When ScFe2In [Fm-3m] is calculated with PBEsol+DMFT, the γ is 62.20 mJ/(mol K²).